Calculated properties

formula; space group; method; remark; result
W2MoO9; Cmmm; WC; -; "cell volume 360.5 Å³; number of formula units Z 2"
RbNb4O5F; P4/mmm; DFT-r2SCAN; -; "cell volume 147.5 Å³; number of atoms in the cell 11; volume per atom 13.41 Å³"
Nb2PtTe6; C2/m; r2SCAN+rVV10; -; cell volume (18 atoms) 491.8 Å³
MnW3Co8; P-4m2; SevenNet-l3i5 (machine-learned potential); -; cell volume (12 atoms) 142.2 Å³
In7IrTaO8; F-43m; DFT-r2SCAN; -; cell volume (68 atoms) 1110 Å³
Co6Sn5Al; Cmmm; DFT-r2SCAN; -; cell volume (24 atoms) 350.8 Å³
PdTeSe; P2_1/c; DFT-PBEsol; doubtful: this method may have relaxed the cell to another structure than the given one; "cell volume (Z = 4) 265.0 Å³; volume per atom 22.09 Å³"
V3Ru; Cmcm; DFT-r2SCAN; -; "cell volume (16 atoms) 210.6 Å³; volume per atom 13.16 Å³"
Zr2IrNiGe4; Pm; DFT-PBEsol; -; "cell volume 134.7 Å³; number of formula units Z 1"
Ba2MgIrO6; Fm-3m; DFT-HSE06; -; "cell volume (Z = 4) 524.0 Å³; volume per atom 13.10 Å³"
CoAu3; R-3m; DFT-PBEsol; -; "cell volume (hexagonal axes, 12 atoms) 187.4 Å³; volume per atom 15.62 Å³"
rocksalt scandium monobismuthide; -; DFT-PBEsol; -; cell volume (8 atoms) 211.6 Å³